DFT results

According to HSE, KFeCl4 [Pnna] has a magnitude of the largest Fe magnetic moment within atomic spheres of 3.95 μB and a magnitude of the largest Cl magnetic moment within atomic spheres of 0.14 μB.
At the HSE level, Mn2Eu2BaO7 [Cmcm, No. 63] shows a magnitude of the largest Eu magnetic moment within atomic spheres of 6.05 μB and a magnitude of the largest Mn magnetic moment within atomic spheres of 3.37 μB.
At the HSE level, PaBa2O4 [Pbam, No. 55] shows a magnitude of the largest Pa magnetic moment within atomic spheres of 0.13 μB.
At the HSE level, MnHg3O2F6 [P-3m1, No. 164] shows a magnitude of the largest Mn magnetic moment within atomic spheres of 2.55 μB.
At the HSE level, IrTlO3 [R-3, No. 148] shows a magnitude of the largest Ir magnetic moment within atomic spheres of 0.63 μB.
At the HSE level, Co3V2O8 [Cmc21] shows a magnitude of the largest Co magnetic moment within atomic spheres of 2.61 μB.
According to HSE, NaMn3(HPO4)2(PO4) [C2/c] has a magnitude of the largest Mn magnetic moment within atomic spheres of 4.32 μB.
At the HSE level, Cu2PbBa2Tl2O8 [I4/mmm, No. 139] shows a magnitude of the largest Cu magnetic moment within atomic spheres of 0.66 μB.
At the HSE level, CrMnYO6 [P-31c, No. 163] shows a magnitude of the largest Mn magnetic moment within atomic spheres of 2.59 μB and a magnitude of the largest Cr magnetic moment within atomic spheres of 1.04 μB.
According to HSE, Mn2Co3Li7O12 [C2/m, No. 12] has a magnitude of the largest Mn magnetic moment within atomic spheres of 2.62 μB.
According to HSE, MnNaBr4 [C2/c, No. 15] has a magnitude of the largest Mn magnetic moment within atomic spheres of 3.98 μB.
At the HSE level, Ca2HgOsO6 [R3] shows a magnitude of the largest Os magnetic moment within atomic spheres of 0.81 μB and a magnitude of the largest O magnetic moment within atomic spheres of 0.20 μB.
According to HSE, Co3As2O8 [P21/c, No. 14] has a magnitude of the largest Co magnetic moment within atomic spheres of 2.62 μB.
According to HSE, V2K3Br2F5 [I4/mmm, No. 139] has a magnitude of the largest V magnetic moment within atomic spheres of 2.24 μB.
At the HSE level, Mn2O(PO4) [Pnma] shows a magnitude of the largest Mn magnetic moment within atomic spheres of 4.08 μB.
According to HSE, KNiPaO4 [Imma] has a magnitude of the largest Ni magnetic moment within atomic spheres of 1.71 μB.
At the HSE level, V2Tb5O12 [P-1, No. 2] (remark: 4f moments left out) shows a magnitude of the largest V magnetic moment within atomic spheres of 0.40 μB.
At the HSE level, K2NbCl4F2 [C2/m] shows a magnitude of the largest Nb magnetic moment within atomic spheres of 0.42 μB.
According to HSE, K3UCl6 [P21/c] has a magnitude of the largest U magnetic moment within atomic spheres of 2.72 μB.
According to HSE, KMnSnCl5 [C2/c] has a magnitude of the largest Mn magnetic moment within atomic spheres of 4.34 μB.
At the HSE level, Li2Fe(AsO4)(CO3) [P21/m] shows a magnitude of the largest Fe magnetic moment within atomic spheres of 4.00 μB and a magnitude of the largest O magnetic moment within atomic spheres of 0.10 μB.
According to HSE, USrRbO4 [I4mm, No. 107] has a magnitude of the largest U magnetic moment within atomic spheres of 0.84 μB.
At the HSE level, C12H18Au2CuN6 [P21, No. 4] shows a magnitude of the largest Cu magnetic moment within atomic spheres of 0.70 μB.
At the HSE level, Ba3FeSb2O9 [C2/m] shows a magnitude of the largest Fe magnetic moment within atomic spheres of 3.45 μB.
At the HSE level, Co2CdKBr8 [P1, No. 1] shows a magnitude of the largest Co magnetic moment within atomic spheres of 2.60 μB and a magnitude of the largest Br magnetic moment within atomic spheres of 0.16 μB.
According to HSE, HfTi4S8 [R-3m] has a magnitude of the largest Ti magnetic moment within atomic spheres of 0.63 μB.
According to HSE, IrLi3K2O6 [C2/m, No. 12] has a magnitude of the largest Ir magnetic moment within atomic spheres of 0.83 μB and a magnitude of the largest O magnetic moment within atomic spheres of 0.19 μB.
At the HSE level, ULiF5 [I41/a, No. 88] shows a magnitude of the largest U magnetic moment within atomic spheres of 1.70 μB.
According to HSE, CrMgNa2F7 weberite has a magnitude of the largest Cr magnetic moment within atomic spheres of 2.43 μB.
According to HSE, CoGdSr3O6 [R-3c, No. 167] has a magnitude of the largest Gd magnetic moment within atomic spheres of 6.86 μB.
At the HSE level, Pd3AgCl8 [C2/m, No. 12] shows a magnitude of the largest Ag magnetic moment within atomic spheres of 0.40 μB and a magnitude of the largest Cl magnetic moment within atomic spheres of 0.11 μB.
According to HSE, Nb2Ga2Cu3CaO12 [Pn-3, No. 201] has a magnitude of the largest Cu magnetic moment within atomic spheres of 0.74 μB.